Computed values

crystal  space group  functional  result
ordered PbS0.25Se0.75  C2/m  HSE  volume of the unit cell 458.5 Å³; number of atoms in the cell 16
TiMnCo2  P4/mmm  LDA  volume of the unit cell 45.55 Å³; number of formula units Z 1; volume per atom 11.39 Å³
Cu2InAlO4  P-3m1  GGA-PBEsol  volume of the unit cell 94.54 Å³; number of formula units Z 1
ordered Hf0.5Ti0.5O2  I-4m2  PET-OMat-S (machine-learned potential)  volume of the unit cell (12 atoms) 155.2 Å³